First-principles data

PET-OMAD-S (machine-learned potential) run on Na₄I₃F in Pm3̄m (remark: doubtful: the cell and its end members may not have kept one structure) finished: energy of mixing ΔE_mix (reference states: NaI and NaF, both in space group Fm3̄m) = 184.1 meV atom⁻¹